First-principles data

TaNiS5 (Cmcm) was studied in r2SCAN+rVV10, where its zz component of the Ni electric-field-gradient tensor in its principal axis system equals -0.87 ×10²¹ V/m², its nickel electric field gradient (EFG) asymmetry parameter equals 0.24, its unsigned quadrupole coupling constant (QCC) of Ni equals 3.40 MHz, its maximum nickel nuclear quadrupole resonance (NQR) frequency equals 1.72 MHz, its zz component of the Ta electric-field-gradient tensor in its principal axis system equals 4.96 ×10²¹ V/m² and its tantalum electric field gradient (EFG) asymmetry parameter equals 0.42.
Within r2SCAN, TiMoZn6 (P4/mmm) is found to have a zz component of the Ti electric-field-gradient tensor in its principal axis system of 1.70 ×10²¹ V/m², a titanium electric field gradient (EFG) asymmetry parameter of 0.00, an unsigned quadrupole coupling constant (QCC) of Ti of 10.1 MHz, a maximum titanium nuclear quadrupole resonance (NQR) frequency of 2.17 MHz, a zz component of the Mo electric-field-gradient tensor in its principal axis system of -3.55 ×10²¹ V/m² and a molybdenum electric field gradient (EFG) asymmetry parameter of 0.00.
Within r2SCAN, K2Pd3As (R-3m) is found to have a zz component of the K electric-field-gradient tensor in its principal axis system of 1.46 ×10²¹ V/m², a potassium electric field gradient (EFG) asymmetry parameter of 0.00, an unsigned quadrupole coupling constant (QCC) of K of 2.13 MHz, a maximum potassium nuclear quadrupole resonance (NQR) frequency of 1.07 MHz, a zz component of the As electric-field-gradient tensor in its principal axis system of 6.07 ×10²¹ V/m² and an arsenic electric field gradient (EFG) asymmetry parameter of 0.00.
Within r2SCAN, TlSr4Al2O9 (I4/mmm) is found to have a zz component of the Tl electric-field-gradient tensor in its principal axis system of -55.8 ×10²¹ V/m², a thallium electric field gradient (EFG) asymmetry parameter of 0.00, a zz component of the Al electric-field-gradient tensor in its principal axis system of 2.01 ×10²¹ V/m², an aluminum electric field gradient (EFG) asymmetry parameter of 0.00, an unsigned quadrupole coupling constant (QCC) of Al of 7.14 MHz and a maximum aluminum nuclear quadrupole resonance (NQR) frequency of 2.14 MHz.
Within r2SCAN, BaMo3Se3 (P6_3/m) is found to have a zz component of the Ba electric-field-gradient tensor in its principal axis system of 2.40 ×10²¹ V/m², a barium electric field gradient (EFG) asymmetry parameter of 0.00, an unsigned quadrupole coupling constant (QCC) of Ba of 13.7 MHz, a maximum barium nuclear quadrupole resonance (NQR) frequency of 6.86 MHz, a zz component of the Mo electric-field-gradient tensor in its principal axis system of -6.81 ×10²¹ V/m² and a molybdenum electric field gradient (EFG) asymmetry parameter of 0.90.
Within r2SCAN, LaYIn2 (Pmmm) is found to have a zz component of the La electric-field-gradient tensor in its principal axis system of 7.40 ×10²¹ V/m², a lanthanum electric field gradient (EFG) asymmetry parameter of 0.08, an unsigned quadrupole coupling constant (QCC) of La of 36.8 MHz, a maximum lanthanum nuclear quadrupole resonance (NQR) frequency of 7.89 MHz, a zz component of the Y electric-field-gradient tensor in its principal axis system of 2.00 ×10²¹ V/m² and an yttrium electric field gradient (EFG) asymmetry parameter of 0.30.
Within r2SCAN, SrAu6Ga2 (C2/m) is found to have a zz component of the Sr electric-field-gradient tensor in its principal axis system of -2.14 ×10²¹ V/m², a strontium electric field gradient (EFG) asymmetry parameter of 0.38, an unsigned quadrupole coupling constant (QCC) of Sr of 15.8 MHz, a maximum strontium nuclear quadrupole resonance (NQR) frequency of 2.60 MHz, a zz component of the Ga electric-field-gradient tensor in its principal axis system of 2.59 ×10²¹ V/m² and a gallium electric field gradient (EFG) asymmetry parameter of 0.06.
Within r2SCAN, Ti2NiIrCu2Al2 (P-4m2) is found to have a zz component of the Al electric-field-gradient tensor in its principal axis system of 0.30 ×10²¹ V/m², an aluminum electric field gradient (EFG) asymmetry parameter of 0.85, an unsigned quadrupole coupling constant (QCC) of Al of 1.05 MHz and a maximum aluminum nuclear quadrupole resonance (NQR) frequency of 0.286 MHz.
CsPaOSe2 (P21/m) was studied in r2SCAN+rVV10, where its zz component of the O electric-field-gradient tensor in its principal axis system equals -2.29 ×10²¹ V/m², its oxygen electric field gradient (EFG) asymmetry parameter equals 0.12, its unsigned quadrupole coupling constant (QCC) of O equals 1.42 MHz and its maximum oxygen nuclear quadrupole resonance (NQR) frequency equals 0.424 MHz.
Ba2Ag3Sb5 (C2/c) was studied in r2SCAN+rVV10, where its zz component of the Ba electric-field-gradient tensor in its principal axis system equals -1.68 ×10²¹ V/m², its barium electric field gradient (EFG) asymmetry parameter equals 0.17, its unsigned quadrupole coupling constant (QCC) of Ba equals 9.58 MHz and its maximum barium nuclear quadrupole resonance (NQR) frequency equals 4.81 MHz.
Cs2Li2BaBr6 (C2/m) was studied in r2SCAN+rVV10, where its zz component of the Cs electric-field-gradient tensor in its principal axis system equals -2.35 ×10²¹ V/m², its cesium electric field gradient (EFG) asymmetry parameter equals 0.40, its unsigned quadrupole coupling constant (QCC) of Cs equals 0.195 MHz, its maximum cesium nuclear quadrupole resonance (NQR) frequency equals 0.041 MHz, its zz component of the Li electric-field-gradient tensor in its principal axis system equals 0.23 ×10²¹ V/m² and its lithium electric field gradient (EFG) asymmetry parameter equals 0.12.
Zr3Rh4Sn (Pm) was studied in r2SCAN, where its zz component of the Sn electric-field-gradient tensor in its principal axis system equals -2.37 ×10²¹ V/m² and its tin electric field gradient (EFG) asymmetry parameter equals 0.44.
V4AlC2S (P-6m2) was studied in r2SCAN, where its zz component of the S electric-field-gradient tensor in its principal axis system equals 2.07 ×10²¹ V/m², its sulfur electric field gradient (EFG) asymmetry parameter equals 0.00, its unsigned quadrupole coupling constant (QCC) of S equals 3.48 MHz and its maximum sulfur nuclear quadrupole resonance (NQR) frequency equals 1.74 MHz.
Within r2SCAN+rVV10, Rb4ThPu3Se8 (R-3m) is found to have a zz component of the Th electric-field-gradient tensor in its principal axis system of 9.88 ×10²¹ V/m², a thorium electric field gradient (EFG) asymmetry parameter of 0.00, an unsigned quadrupole coupling constant (QCC) of Th of 743 MHz and a maximum thorium nuclear quadrupole resonance (NQR) frequency of 223 MHz.
PbSiH2F8 (C2/m) was studied in r2SCAN+rVV10, where its zz component of the Pb electric-field-gradient tensor in its principal axis system equals -29.2 ×10²¹ V/m², its lead electric field gradient (EFG) asymmetry parameter equals 0.63, its zz component of the Si electric-field-gradient tensor in its principal axis system equals -0.63 ×10²¹ V/m², its silicon electric field gradient (EFG) asymmetry parameter equals 0.15, its zz component of the H electric-field-gradient tensor in its principal axis system equals 1.81 ×10²¹ V/m² and its hydrogen electric field gradient (EFG) asymmetry parameter equals 0.02.
Within r2SCAN+rVV10, CH8AsN3O4 (P21/c) is found to have a zz component of the C electric-field-gradient tensor in its principal axis system of 2.81 ×10²¹ V/m², a carbon electric field gradient (EFG) asymmetry parameter of 0.03, a zz component of the As electric-field-gradient tensor in its principal axis system of 7.89 ×10²¹ V/m², an arsenic electric field gradient (EFG) asymmetry parameter of 0.93, an unsigned quadrupole coupling constant (QCC) of As of 59.3 MHz and a maximum arsenic nuclear quadrupole resonance (NQR) frequency of 33.7 MHz.
Within r2SCAN, BiPtF7 (P21/c) is found to have a zz component of the Bi electric-field-gradient tensor in its principal axis system of -13.0 ×10²¹ V/m², a bismuth electric field gradient (EFG) asymmetry parameter of 0.31, an unsigned quadrupole coupling constant (QCC) of Bi of 132 MHz and a maximum bismuth nuclear quadrupole resonance (NQR) frequency of 21.9 MHz.
Ag2Mn3O8 (C2/m) was studied in r2SCAN+U, where its zz component of the Ag electric-field-gradient tensor in its principal axis system equals 4.22 ×10²¹ V/m² and its silver electric field gradient (EFG) asymmetry parameter equals 0.61.
Hf3NiBe2Al3 (P-62m) was studied in r2SCAN, where its zz component of the Al electric-field-gradient tensor in its principal axis system equals -0.58 ×10²¹ V/m², its aluminum electric field gradient (EFG) asymmetry parameter equals 0.79, its unsigned quadrupole coupling constant (QCC) of Al equals 2.04 MHz and its maximum aluminum nuclear quadrupole resonance (NQR) frequency equals 0.559 MHz.
Within r2SCAN, Ag3Au2In (C2/c) is found to have a zz component of the In electric-field-gradient tensor in its principal axis system of 4.13 ×10²¹ V/m², an indium electric field gradient (EFG) asymmetry parameter of 0.58, an unsigned quadrupole coupling constant (QCC) of In of 77.1 MHz and a maximum indium nuclear quadrupole resonance (NQR) frequency of 12.5 MHz.
shandite-type Ni3Tl2S2 was studied in r2SCAN, where its zz component of the Ni electric-field-gradient tensor in its principal axis system equals 1.86 ×10²¹ V/m², its nickel electric field gradient (EFG) asymmetry parameter equals 0.02, its unsigned quadrupole coupling constant (QCC) of Ni equals 7.30 MHz, its maximum nickel nuclear quadrupole resonance (NQR) frequency equals 3.65 MHz, its zz component of the S electric-field-gradient tensor in its principal axis system equals -2.63 ×10²¹ V/m² and its sulfur electric field gradient (EFG) asymmetry parameter equals 0.00.
Within r2SCAN, Y2RhCuGa4 (Amm2) is found to have a zz component of the Rh electric-field-gradient tensor in its principal axis system of 4.25 ×10²¹ V/m², a rhodium electric field gradient (EFG) asymmetry parameter of 0.82, a zz component of the Cu electric-field-gradient tensor in its principal axis system of 2.58 ×10²¹ V/m², a copper electric field gradient (EFG) asymmetry parameter of 0.20, an unsigned quadrupole coupling constant (QCC) of Cu of 13.7 MHz and a maximum copper nuclear quadrupole resonance (NQR) frequency of 6.91 MHz.
C18H15BrNO3P (P-1) was studied in r2SCAN+rVV10, where its zz component of the P electric-field-gradient tensor in its principal axis system equals -4.86 ×10²¹ V/m², its phosphorus electric field gradient (EFG) asymmetry parameter equals 0.18, its zz component of the N electric-field-gradient tensor in its principal axis system equals -8.34 ×10²¹ V/m², its nitrogen electric field gradient (EFG) asymmetry parameter equals 0.35, its unsigned quadrupole coupling constant (QCC) of N equals 4.12 MHz and its maximum nitrogen nuclear quadrupole resonance (NQR) frequency equals 3.45 MHz.
Within r2SCAN, HfMnCo4 (F-43m) is found to have a zz component of the Hf electric-field-gradient tensor in its principal axis system of 0.00 ×10²¹ V/m², a zz component of the Mn electric-field-gradient tensor in its principal axis system of 0.00 ×10²¹ V/m², a zz component of the Co electric-field-gradient tensor in its principal axis system of -4.15 ×10²¹ V/m², a cobalt electric field gradient (EFG) asymmetry parameter of 0.00, an unsigned quadrupole coupling constant (QCC) of Co of 42.1 MHz and a maximum cobalt nuclear quadrupole resonance (NQR) frequency of 9.02 MHz.
Within r2SCAN+rVV10, KIBrF (R3m) is found to have a zz component of the F electric-field-gradient tensor in its principal axis system of 11.9 ×10²¹ V/m² and a fluorine electric field gradient (EFG) asymmetry parameter of 0.00.
Within r2SCAN, Ba12SrCa6 (R-3) is found to have a zz component of the Sr electric-field-gradient tensor in its principal axis system of -1.25 ×10²¹ V/m², a strontium electric field gradient (EFG) asymmetry parameter of 0.00, an unsigned quadrupole coupling constant (QCC) of Sr of 9.21 MHz, a maximum strontium nuclear quadrupole resonance (NQR) frequency of 1.54 MHz, a zz component of the Ca electric-field-gradient tensor in its principal axis system of 0.63 ×10²¹ V/m² and a calcium electric field gradient (EFG) asymmetry parameter of 0.25.
Within r2SCAN, β-silver(I) molybdate is found to have a zz component of the Ag electric-field-gradient tensor in its principal axis system of 4.60 ×10²¹ V/m², a silver electric field gradient (EFG) asymmetry parameter of 0.00, a zz component of the Mo electric-field-gradient tensor in its principal axis system of 0.00 ×10²¹ V/m², a zz component of the O electric-field-gradient tensor in its principal axis system of 2.89 ×10²¹ V/m², an oxygen electric field gradient (EFG) asymmetry parameter of 0.00 and an unsigned quadrupole coupling constant (QCC) of O of 1.79 MHz.
lanthanum diarsenide (LaAs2) (P2_1/c) was studied in r2SCAN+rVV10, where its zz component of the La electric-field-gradient tensor in its principal axis system equals 5.98 ×10²¹ V/m², its lanthanum electric field gradient (EFG) asymmetry parameter equals 0.99, its unsigned quadrupole coupling constant (QCC) of La equals 29.8 MHz and its maximum lanthanum nuclear quadrupole resonance (NQR) frequency equals 5.71 MHz.
LaPt5Ga2 (Immm) was studied in r2SCAN, where its zz component of the La electric-field-gradient tensor in its principal axis system equals 6.93 ×10²¹ V/m², its lanthanum electric field gradient (EFG) asymmetry parameter equals 0.51, its unsigned quadrupole coupling constant (QCC) of La equals 34.5 MHz, its maximum lanthanum nuclear quadrupole resonance (NQR) frequency equals 7.20 MHz, its zz component of the Ga electric-field-gradient tensor in its principal axis system equals 6.47 ×10²¹ V/m² and its gallium electric field gradient (EFG) asymmetry parameter equals 0.69.
CaCuMg14O16 (Pmmm) was studied in r2SCAN+U, where its zz component of the Ca electric-field-gradient tensor in its principal axis system equals -3.95 ×10²¹ V/m², its calcium electric field gradient (EFG) asymmetry parameter equals 0.62, its unsigned quadrupole coupling constant (QCC) of Ca equals 3.89 MHz, its maximum calcium nuclear quadrupole resonance (NQR) frequency equals 0.800 MHz, its zz component of the Cu electric-field-gradient tensor in its principal axis system equals 25.1 ×10²¹ V/m² and its copper electric field gradient (EFG) asymmetry parameter equals 0.43.
Within r2SCAN+rVV10, Cs2UAs2S6 (C2/m) is found to have a zz component of the As electric-field-gradient tensor in its principal axis system of -20.0 ×10²¹ V/m², an arsenic electric field gradient (EFG) asymmetry parameter of 0.42, an unsigned quadrupole coupling constant (QCC) of As of 150 MHz and a maximum arsenic nuclear quadrupole resonance (NQR) frequency of 77.3 MHz.
Within r2SCAN, Pd2SnSb (Pmma) is found to have a zz component of the Sn electric-field-gradient tensor in its principal axis system of 4.73 ×10²¹ V/m², a tin electric field gradient (EFG) asymmetry parameter of 0.06, a zz component of the Sb electric-field-gradient tensor in its principal axis system of -2.48 ×10²¹ V/m², an antimony electric field gradient (EFG) asymmetry parameter of 0.86, an unsigned quadrupole coupling constant (QCC) of Sb of 32.5 MHz and a maximum antimony nuclear quadrupole resonance (NQR) frequency of 8.80 MHz.